* Ti4LaS8 (space group R-3m): r2SCAN meta-GGA shear modulus 37.7 GPa, Young's modulus 93.2 GPa, Poisson ratio 0.24, density 3.45 g/cm³, hydrostatic bulk modulus 58.2 GPa, universal anisotropy index 0.91
* CaAg2O4 (space group I41/a), Ni on Ca's site: r2SCAN with HSE06 band edges zero phonon line (electron capture at charge +1) 1.38 eV, relaxation energy (electron capture at charge +1) 0.38 eV, mean phonon energy (electron capture at charge +1) 42 meV, lower bound on the Huang Rhys factor (electron capture at charge +1) 9.2, classical barrier to nonradiative capture (electron capture at charge +1) 0.66 eV, emission peak if radiative (electron capture at charge +1) 1.00 eV
* trigonal Ho2O2Se(0001) covered by zircon-type hafnium silicate (100): r2SCAN+rVV10 with HSE06 band edges (remark: 4f levels left out) valence offset (film less substrate) -4.66 eV, conduction offset (film less substrate) -0.33 eV
* Li5SbO5 (space group C2/m): r2SCAN meta-GGA shear modulus 72 GPa, Young's modulus 175 GPa
* AlGa3Sr4Li4N8 (space group P1): an estimate of Ce³⁺'s light (r2SCAN+U ΔSCF and a learned potential's force constants) estimated Stokes shift of Ce³⁺ 0.23 eV, estimated width of each of Ce³⁺'s two emission bands at 300 K 203 meV
* FeTl3Cl5 (space group I422): r2SCAN+U+rVV10 nearest neighbours (Fe–Cl) 2.31 Å, nearest neighbours (Tl–Cl) 3.11 Å
* SrZnGeS4 (space group I-4): PET-OMat-S+D3(BJ) (machine-learned potential) lowest optical phonon at the zone centre (negative if imaginary) 82.47 cm⁻¹
* In2Si (space group C2/m): PET-OMAD-S (machine-learned potential) lowest optical phonon at the zone centre (negative if imaginary) 24.89 cm⁻¹
* V2Cs2O5 (space group C2/m): r2SCAN+U distance to the next valence band of its spin 0.00 eV
* Ti2TaRh (space group Ama2): r2SCAN meta-GGA volume 16.1 Å³/atom
* SbP3O9 (space group Cc), conduction electrons: HSE06 + SOC highest power factor over relaxation time (300 K) 7.2 ×10¹⁰ W/(m K² s), highest power factor over relaxation time (600 K) 12 ×10¹⁰ W/(m K² s), highest power factor over relaxation time (900 K) 12 ×10¹⁰ W/(m K² s)
* Al13Ba7 (space group P-3m1), (10-10) slab, top layer Ba2Al (out of Ba3Al), then 2 Al: r2SCAN meta-GGA work function 2.38 eV
* aluminum(111) on a tantalum hemicarbide (01−12) (anti-CdI2 type) substrate: r2SCAN+rVV10 (remark: this method failed its lab check) work of separation 3.40 J/m², work of adhesion (at most twice the metal's surface energy) 2.06 J/m², contact angle 0 degrees
* cubic lead sulfide (111) covered by monoclinic bismuth oxide (10-1): r2SCAN+rVV10 with HSE06 band edges valence offset (film less substrate) -2.05 eV
* Cu2CdSnTe2Se2 (space group Fmm2): r2SCAN + SOC (remark: The undoped crystal's own electrons and holes change the coefficient by 10 μV/K or more up to 10¹⁹ per cm³ at 300 K, up to 10²⁰ at 600 K and up to 10²⁰ at 900 K, and the second set's often at heavier doping and lower temperature too. Those values, of which some even have their sign reversed, hang on the overlap, and on giving electrons and holes the same relaxation time. r2SCAN can close a real gap. HSE06 gives these bands a gap of 0.39 eV) undoped conductivity over relaxation time (c, 300 K) 1.2 ×10¹⁸ per Ω m s, undoped conductivity over relaxation time (c, 600 K) 2.9 ×10¹⁸ per Ω m s, undoped conductivity over relaxation time (c, 900 K) 5.2 ×10¹⁸ per Ω m s
* CoP2O7 (space group P-1): r2SCAN+U shear modulus 51.6 GPa, Young's modulus 127 GPa, Poisson ratio 0.24, density 3.41 g/cm³, hydrostatic bulk modulus 74.4 GPa, universal anisotropy index 1.8
* Ti3Zr2Si4 (space group P2_1/c): r2SCAN meta-GGA volume 16.2 Å³/atom
* Zn2BaSi2 (space group I4/mmm), (100) slab, d_slab = 8.9 Å: r2SCAN meta-GGA work function 3.12 eV
* MgAgAsO4 (space group I-4), Mg-site Cr: r2SCAN with HSE06 band edges (remark: further charges may be stable) transition level above valence band (+2/+1) 0.71 eV, transition level below conduction band (+2/+1) 2.81 eV, transition level above valence band (+1/0) 2.35 eV, transition level below conduction band (+1/0) 1.16 eV
* NiCr2Se4 (space group C2/m): r2SCAN meta-GGA field gradient Vzz (Ni) 1.74 ×10²¹ V/m², field gradient's asymmetry (Ni) 0.76, quadrupole coupling size (Ni) 6.81 MHz, highest NQR line (Ni) 3.72 MHz, field gradient Vzz (Cr) -0.89 ×10²¹ V/m², field gradient's asymmetry (Cr) 0.09
* Ag2BaSiTe2Se2 (space group C2): r2SCAN + SOC (remark: The undoped crystal's own electrons and holes change the coefficient by 10 μV/K or more up to 10¹⁸ per cm³ at 600 K and up to 10¹⁹ at 900 K, and the second set's often at heavier doping and lower temperature too. Those values hang on the gap, and on giving electrons and holes the same relaxation time. r2SCAN usually makes a gap too narrow. HSE06 gives these bands a gap of 0.93 eV) undoped Seebeck coefficient with scattering by density of states (300 K) 195 μV/K, undoped Seebeck coefficient with scattering by density of states (600 K) 109 μV/K, undoped Seebeck coefficient with scattering by density of states (900 K) 89 μV/K
* Al2Ca5Sb6 (space group Pbam), Sb-site Sn, site multiplicity 4, Wyckoff letter h, frac. coords 0.02 0.4 0.5: r2SCAN+rVV10 with HSE06 band edges emission width at 300 K (electron capture at charge 0) 0.20 eV
* Ti4Gd2O11 (space group C2/c), (001) slab, top layer 2 O, then GdTiO: r2SCAN meta-GGA surface energy 1.11 J/m2
* PbBa2F8 (space group Cm): r2SCAN meta-GGA elastic constant (C44) 36.3 GPa, elastic constant (C55) 31.5 GPa, elastic constant (C66) 40.2 GPa, elastic constant (C15) -5.8 GPa, elastic constant (C25) -2.8 GPa, elastic constant (C35) -8.5 GPa
* AlAg2La3 (space group P-3m1): r2SCAN meta-GGA field gradient Vzz (Al) -0.25 ×10²¹ V/m², field gradient's asymmetry (Al) 0.00, quadrupole coupling size (Al) 0.899 MHz, highest NQR line (Al) 0.270 MHz
* Ga2Ca3O6 (space group I4/mmm): r2SCAN meta-GGA computed least direct gap 3.14 eV
* In4CuEu (space group Cmcm): r2SCAN meta-GGA plasma frequency 4.00 eV, rms Fermi velocity 6.45 ×10⁵ m/s, resistivity times mean free path 21.4 ×10⁻¹⁶ Ω m², lowest plasma frequency 3.76 eV, highest plasma frequency 4.36 eV, resistivity times mean free path along best axis 19.2 ×10⁻¹⁶ Ω m²
* amorphous In52Sn48 oxide: r2SCAN+rVV10 (remark: a learned potential made the glass) mean Born charge (In) 3.34 e, mean Born charge (O) -2.11 e, mean Born charge (Sn) 4.05 e
* SrNiC (space group P4/nmm): r2SCAN+rVV10 elastic constant (C11) 176 GPa, elastic constant (C12) 29.7 GPa, elastic constant (C13) 19.5 GPa, elastic constant (C33) 97.7 GPa, elastic constant (C44) 9.4 GPa, elastic constant (C66) 45.5 GPa
* Be2CsI5 (space group C2): HSE06 hybrid DFT mean electron mass 0.41 m_e
* MoCo2Ir (space group Cmcm): r2SCAN + SOC orbital moments (spins along c, Co) 0.050 μB, orbital moments (spins along c, Ir) -0.009 μB, orbital moments (spins along b, Co) 0.046 μB
* In3Nb2Sc4N3 (space group C2/c): r2SCAN meta-GGA electrons per atom (filled shells, Sc 3d) 1.7, band centre from the Fermi level (filled shells, Sc 3d) -2.65 eV, electrons per atom (filled shells, Nb 4d) 3.9, band centre from the Fermi level (filled shells, Nb 4d) -2.73 eV, electrons per atom (filled shells, In 5s) 1.2, band centre from the Fermi level (filled shells, In 5s) -5.58 eV